[r²SCAN+SOC] Y4Ga2O9 (P21/c, no. 14): spin splitting of the valence band = 0.00 meV, linear-in-k valence-band spin-splitting parameter = 0.00 eV Å, conduction-band spin splitting = 0.00 meV, conduction band spin splitting parameter αc = 0.00 eV Å
[DFT-r2SCAN] TiV2 (P63/mmc, no. 194): hyperbolic spectral bandwidth Δ(ħω) = 0.00 eV, ⟨ε2^inter⟩ (800–2500 nm) = 55
[r²SCAN+rVV10] CmOAt (P4/nmm, no. 129): electron mass m* in the basal (ab) plane = 1.6 mₑ, me* along c = 13 mₑ
[DFT-r2SCAN] BaSnP2Se8 (P-3, no. 147): band gap Eg neglecting spin-orbit coupling (r2SCAN) = 0.29 eV
[r²SCAN+rVV10 with dielectric-dependent hybrid r²SCAN band edges] tetragonal AlInP2(112) [zincblende (110)] on tetragonal Si3Ge(112) [diamond structure (110)] (remark: not checked against measurements): ΔEv (AlInP2 relative to Si3Ge) = -0.88 eV, ΔEc (AlInP2 relative to Si3Ge) = 0.69 eV
[DFT-r2SCAN] ErZn2 (Imma, no. 74): color coordinate L* = 78, CIELAB red-green coordinate a* = 1, color parameter b* = 11, C* = 11
[r²SCAN+rVV10 with HSE06 band edges] cubic Ca(111) on trigonal CaCd2P2(0001) (remark: this method failed a lab check: a barrier's change between two metals on one substrate): n-type Schottky barrier = 1.15 eV, p-type Schottky barrier = 0.47 eV
[DFT-HSE06] CaV1.25Al0.75O4 (Pnma), random alloy: calculated E_gap = 2.83 eV
[DFT-r2SCAN] YMgCo2Ge2 (P-3m1): 4d orbital population per Y atom (occupied states) = 2.2, EF-referenced center of mass of the occupied Y 4d partial DOS = -2.39 eV, 3d orbital population per Co atom (occupied states) = 8.0, EF-referenced center of mass of the occupied Co 3d partial DOS = -1.84 eV, 4s orbital population per Ge atom (occupied states) = 1.5, EF-referenced center of mass of the occupied Ge 4s partial DOS = -9.25 eV
[r²SCANh] LiPbNO (R3m, no. 160): calculated E_gap = 0.63 eV
[DFT-r2SCAN] Hf4AuAsO2 (P-6m2, no. 187): E_form = -1.54 eV atom⁻¹
[DFT-r2SCAN] a-SiO2/largely crystalline HfO2 stack with a dipole layer of 50% Ce/50% Ge oxide (remark: a learned potential made the glass): ΔVth = -0.392 V, thickness increment Δt = 2.866 angstrom, formation energy E_f per cation (crystalline oxide reference) = 0.455 eV
[DFT-r2SCAN] LiI2 (P-1, no. 2) (remark: without LO-TO splitting): highest-frequency Γ mode without LO–TO splitting = 296 1/cm
[DFT-r2SCAN] Sr2YMg9 (R-3m): average partial charge on strontium by Bader partitioning = 1.18 e, average partial charge on yttrium by Bader partitioning = 1.31 e, average partial charge on magnesium by Bader partitioning = -0.41 e
[DFT-PBEsol] disodium peroxide (Immm, no. 71): harmonic mean of the directional hole effective masses = 2.765 mₑ, polycrystalline shear modulus in the Voigt-Reuss-Hill approximation = 25.82 GPa, Young's modulus (Voigt–Reuss–Hill average) = 65.82 GPa, νH = 0.275, longitudinal wave velocity of the polycrystalline aggregate = 5.803 km/s
[r²SCAN+rVV10] YZrSb (P4/nmm, no. 129): zz component of the Sb electric-field-gradient tensor in its principal axis system = -0.10 ×10²¹ V/m², asymmetry parameter η of the Sb EFG tensor = 0.00, Sb quadrupolar coupling constant CQ (absolute value) = 1.33 MHz, highest nuclear quadrupole resonance frequency of antimony = 0.398 MHz
[DFT-r2SCAN] Sc2BC2 (I4/mmm, no. 139), (110)-oriented surface, Sc2BC2-terminated, with Sc2BC2 beneath: γ_surf = 1.30 J/m^2
[DFT-PBEsol] Ag4TeSe2 (P1, no. 1), [100] axis strained by +2%, remaining dimensions unchanged: mean density of states in a window of roughly ±0.4 eV centred on EF = 0.173 states/eV per atom, energy relative to the unstrained structure = 1.592 meV per atom, uniaxial stress σ (positive in tension) = 1.135 GPa
[DFT-r2SCAN] Mn6NiPt (P4/mmm, no. 123): Re(ε) at 633 nm = 7.3, imaginary part of the dielectric constant at a wavelength of 633 nm = 21
[DFT-r2SCAN] B2 YIn (Pm-3m, no. 221), (110)-oriented surface, YIn-terminated, with YIn beneath: work function Φ = 3.67 eV
[MACE-MPA-0 (machine-learned potential)] Sn2Pb2SSe3 (R3m, no. 160): stiffness matrix element C44 = 25.78 GPa, νH = 0.322, longitudinal wave velocity of the polycrystalline aggregate = 3.202 km/s, polycrystalline transverse sound velocity = 1.641 km/s, Debye temperature from elastic constants = 179.7 K
[DFT-HSE06] Rb2BaUSe4 (P2/m): calculated E_gap = 2.24 eV
[DFT-r2SCAN] Ca2Ag7Al3 (P2/m): (ρλ)_max (worst transport axis) = 19.2 ×10⁻¹⁶ Ω m²
[DFT-r2SCAN] GeBrAt (P3m1, no. 156), neutral Ge vacancy defect, 27-atom supercell, referenced to the pure elements (remark: doubtful: it includes the strain energy of another functional's geometry): defect formation enthalpy ΔHf = 1.18 eV